First-principles data

Ni₃Sn₄(001) (C2/m)/AgCl(100) (Fm3̄m) interface; r2SCAN+rVV10; shortest film–substrate distance 2.37 Å; interface dipole potential step ΔV -0.68 eV
F-43m BAs(110) on P3221 SiO2(10-11), fit 2; r2SCAN+rVV10; shortest film–substrate distance 1.41 Å
YGe(010) (Cmcm)/CdCl₂(0001) (R3̄m) interface; r2SCAN+rVV10; shortest film–substrate distance 2.66 Å; interface dipole potential step ΔV -1.63 eV
NbPd₃(112) (I4/mmm)/ZnPtF₆(011̄2) (R3̄) interface; r2SCAN+rVV10; shortest film–substrate distance 1.92 Å; interface dipole potential step ΔV -2.54 eV
Fm-3m Cu(100) on I41/a SrWO4(001); r2SCAN+rVV10; shortest film–substrate distance 2.14 Å; interface dipole potential step ΔV 1.07 eV
TiW(100) (Fd3̄m) [bcc (100)]/CaTe(100) (Fm3̄m) interface; r2SCAN+rVV10; shortest film–substrate distance 2.95 Å; interface dipole potential step ΔV 1.12 eV
Cr(100) (Im3̄m)/Ag₂BaGeS₄(001) (I4̄2m) interface; r2SCAN+rVV10; shortest film–substrate distance 2.33 Å; interface dipole potential step ΔV -1.42 eV
CaAg(010) (Cmcm)/Nd₂O₂Se(0001) (P3̄m1) interface; r2SCAN+rVV10; shortest film–substrate distance 2.34 Å; interface dipole potential step ΔV 0.62 eV
NbRu(101) (P4/mmm)/AlP(110) (F4̄3m) interface; r2SCAN+rVV10; shortest film–substrate distance 2.43 Å; interface dipole potential step ΔV 0.17 eV
P63/mmc Zr2InN(0001) on P42/mnm GeO2(100); r2SCAN+rVV10; shortest film–substrate distance 2.09 Å; interface dipole potential step ΔV -1.09 eV
HfSiS(001) (P4/nmm)/BaSrTi₂O₆(110) (I4mm) [perovskite (100)] interface; r2SCAN+rVV10; shortest film–substrate distance 2.96 Å; interface dipole potential step ΔV -0.189 eV
R-3m SrSn2As2(0001) on Fm-3m MgO(100); r2SCAN+rVV10; shortest film–substrate distance 3.44 Å; interface dipole potential step ΔV 0.229 eV
R-3m CsICl2(11-20) on P-62m CaAgAs(10-10); r2SCAN+rVV10; shortest film–substrate distance 2.53 Å
TmMg(110) (Pm3̄m)/YCuO₂(101̄0) (P6₃/mmc) interface; r2SCAN+rVV10; shortest film–substrate distance 2.01 Å; interface dipole potential step ΔV 0.68 eV
BiAlO₃(112̄0) (R3c)/SrTiO₃(110) (Pm3̄m) interface; r2SCAN+rVV10; shortest film–substrate distance 1.85 Å
Fe(100) (Im3̄m)/Cu₂HgGeS₄(001) (I4̄2m) interface; r2SCAN+rVV10; shortest film–substrate distance 2.31 Å; interface dipole potential step ΔV -0.99 eV
NbP(103) (I4₁md)/Ag₂ZnSiS₄(010) (Pc) interface; r2SCAN+rVV10; shortest film–substrate distance 2.26 Å; interface dipole potential step ΔV -0.155 eV
P-3m1 PtSe2(0001) on P-31m Li2ZrF6(10-11); r2SCAN+rVV10; shortest film–substrate distance 2.92 Å; interface dipole potential step ΔV 0.0340 eV
Pnma MoO3(100) on Cmc21 Bi2SiO5(100); r2SCAN+rVV10; shortest film–substrate distance 2.73 Å
P63/mmc PdTe(10-10) on I-42d CuBS2(110); r2SCAN+rVV10; shortest film–substrate distance 2.63 Å; interface dipole potential step ΔV 0.17 eV
TaO₂(110) (P4₂/mnm)/LaAlO₃(110) (Pm3̄m) interface; r2SCAN+rVV10; shortest film–substrate distance 1.82 Å; interface dipole potential step ΔV 0.16 eV
SiO₂(100) (I4̄2d)/HfO₂(110) (Fm3̄m) interface; r2SCAN+rVV10; shortest film–substrate distance 1.62 Å
LaZn₅(101̄0) (P6/mmm)/BaSb₂O₆(101̄2) (P3̄1m) interface; r2SCAN+rVV10; shortest film–substrate distance 2.02 Å; interface dipole potential step ΔV -0.809 eV
Au(110) (Fm3̄m)/Ge₃N₄(101̄0) (P31c) interface; r2SCAN+rVV10; shortest film–substrate distance 2.14 Å; interface dipole potential step ΔV -0.409 eV